crystal  symmetry  method  result
ordered Sr<sub>0.5</sub>Ca<sub>0.5</sub>Au<sub>2</sub>  Immm, No. 71  DFT-r2SCAN  second-order elastic constant C<sub>44</sub> 18.4 GPa; second-order elastic constant C<sub>55</sub> 16.7 GPa; second-order elastic constant C<sub>66</sub> 25.1 GPa
La<sub>4</sub>InSn<sub>3</sub>  Pmm2, No. 25  DFT-r2SCAN  second-order elastic constant C<sub>44</sub> 25.8 GPa; second-order elastic constant C<sub>55</sub> 17.4 GPa; second-order elastic constant C<sub>66</sub> 59.7 GPa
La<sub>4</sub>NiFe<sub>3</sub>O<sub>12</sub>  P-1, No. 2  r2SCAN+U  second-order elastic constant C<sub>44</sub> 87.0 GPa; second-order elastic constant C<sub>55</sub> 86.6 GPa; second-order elastic constant C<sub>66</sub> 68.2 GPa; second-order elastic constant C<sub>14</sub> 1.2 GPa; second-order elastic constant C<sub>15</sub> -4.2 GPa; second-order elastic constant C<sub>16</sub> -0.6 GPa
potassium orthostannate  P-1, No. 2  DFT-r2SCAN  second-order elastic constant C<sub>45</sub> -1.9 GPa; second-order elastic constant C<sub>46</sub> 1.1 GPa; second-order elastic constant C<sub>56</sub> -0.3 GPa
Li<sub>2</sub>CuW<sub>2</sub>O<sub>8</sub>  P-1, No. 2  DFT-r2SCAN  second-order elastic constant C<sub>24</sub> 6.5 GPa; second-order elastic constant C<sub>25</sub> -20.7 GPa; second-order elastic constant C<sub>26</sub> 21.0 GPa; second-order elastic constant C<sub>34</sub> 6.9 GPa; second-order elastic constant C<sub>35</sub> -31.2 GPa; second-order elastic constant C<sub>36</sub> 8.5 GPa
CaMg<sub>4</sub>S<sub>5</sub>  C2/m, No. 12  DFT-r2SCAN  second-order elastic constant C<sub>46</sub> 0.5 GPa
Rh<sub>2</sub>PdIn<sub>4</sub>  I4/mmm, No. 139  DFT-r2SCAN  second-order elastic constant C<sub>11</sub> 162 GPa; second-order elastic constant C<sub>12</sub> 120 GPa; second-order elastic constant C<sub>13</sub> 110 GPa; second-order elastic constant C<sub>33</sub> 184 GPa; second-order elastic constant C<sub>44</sub> 63.0 GPa; second-order elastic constant C<sub>66</sub> 73.0 GPa
Ag<sub>3</sub>TeSe<sub>2</sub>  P2<sub>1</sub>/m, No. 11  r2SCAN+rVV10  second-order elastic constant C<sub>44</sub> 6.0 GPa; second-order elastic constant C<sub>55</sub> 7.8 GPa; second-order elastic constant C<sub>66</sub> 11.6 GPa; second-order elastic constant C<sub>15</sub> 2.8 GPa; second-order elastic constant C<sub>25</sub> 5.0 GPa; second-order elastic constant C<sub>35</sub> -3.8 GPa
ZnInGa<sub>2</sub>  P4/mmm, No. 123  DFT-r2SCAN  second-order elastic constant C<sub>11</sub> 66.6 GPa; second-order elastic constant C<sub>12</sub> 53.6 GPa; second-order elastic constant C<sub>13</sub> 48.5 GPa; second-order elastic constant C<sub>33</sub> 57.8 GPa; second-order elastic constant C<sub>44</sub> 3.5 GPa; second-order elastic constant C<sub>66</sub> 7.5 GPa
Pd6PtBi2  C2/m  DFT-r2SCAN  second-order elastic constant C<sub>44</sub> 35.1 GPa; second-order elastic constant C<sub>55</sub> 23.3 GPa; second-order elastic constant C<sub>66</sub> 39.1 GPa; second-order elastic constant C<sub>15</sub> 17.9 GPa; second-order elastic constant C<sub>25</sub> -2.0 GPa; second-order elastic constant C<sub>35</sub> -15.9 GPa
Ba3Au2In4  C2/m  DFT-r2SCAN  second-order elastic constant C<sub>46</sub> -0.6 GPa
C<sub>6</sub>H<sub>6</sub>CuN<sub>8</sub>O<sub>4</sub>  P2<sub>1</sub>/c, No. 14  r2SCAN+rVV10  second-order elastic constant C<sub>46</sub> 0.1 GPa
Co<sub>6</sub>Al<sub>19</sub>  C2/m, No. 12  DFT-r2SCAN  second-order elastic constant C<sub>44</sub> 52.0 GPa; second-order elastic constant C<sub>55</sub> 87.8 GPa; second-order elastic constant C<sub>66</sub> 61.5 GPa; second-order elastic constant C<sub>15</sub> 11.4 GPa; second-order elastic constant C<sub>25</sub> 6.5 GPa; second-order elastic constant C<sub>35</sub> -2.0 GPa
Ti<sub>4</sub>CuO<sub>2</sub>  Cmcm, No. 63  DFT-r2SCAN  second-order elastic constant C<sub>11</sub> 287 GPa; second-order elastic constant C<sub>12</sub> 155 GPa; second-order elastic constant C<sub>13</sub> 133 GPa; second-order elastic constant C<sub>22</sub> 279 GPa; second-order elastic constant C<sub>23</sub> 130 GPa; second-order elastic constant C<sub>33</sub> 332 GPa
Sr<sub>2</sub>MgAs<sub>2</sub>  Ibam, No. 72  r2SCAN+rVV10  second-order elastic constant C<sub>44</sub> 25.1 GPa; second-order elastic constant C<sub>55</sub> 32.1 GPa; second-order elastic constant C<sub>66</sub> 25.2 GPa
Rh<sub>7</sub>Bi<sub>4</sub>S<sub>4</sub>  C2/m, No. 12  DFT-r2SCAN  second-order elastic constant C<sub>46</sub> -5.6 GPa